DFT results

alpha-boron, neutral native B interstitial (B_i), 48-atom cell | optB88-vdW | calculated width of the largest electronic gap close to EF 0.258 eV | calculated electronic gap between occupied and empty levels 0.000 eV [measured: undoped B (phase not stated): band gap = 1.5 eV (0 K)]